First-principles data

According to DFT (PBEsol), triclinic Rb₂Sb₂TeSe₃ (No. 1) has a volume of the unit cell of 299.2 Å³ and a number of formula units Z of 1.

At the SevenNet-l3i5 (machine-learned potential) level, L12 PtAu₃ shows a volume of the unit cell of 69.35 Å³ and a number of atoms in the cell of 4.

According to r2SCAN+rVV10, triclinic C₈H₄F₄N₂O (No. 2) has a volume of the unit cell (Z = 2) of 379.2 Å³.

According to PET-MAD-S 1.6 (machine-learned potential), orthorhombic strontium peroxide (SrO₂) (No. 63) (remark: doubtful: it relaxed to a cell whose proportions differ from the given one's by over 8%) has a volume of the unit cell of 205.6 Å³, a number of formula units Z of 4 and a volume per atom of 17.13 Å³.

At the DFT (PBEsol) level, BaSr2Ca3O6 (C2) shows a volume of the unit cell of 449.8 Å³ and a number of formula units Z of 2.

According to r2SCAN+U, monoclinic MnAlZrO₅ (No. 9) has a volume of the unit cell of 345.3 Å³ and a number of formula units Z of 4.

At the DFT (PBEsol) level, wurtzite indium antimonide (No. 186) shows a volume of the unit cell (Z = 2) of 138.6 Å³.

At the r2SCAN+rVV10 level, hexagonal KHf₃Bi₅ (No. 193) shows a volume of the unit cell of 469.4 Å³ and a number of formula units Z of 2.